Computed values

triclinic C<sub>15</sub>H<sub>15</sub>NO<sub>6</sub>S (P-1, #2) by HSE06 hybrid DFT -> calculated band gap 3.4 eV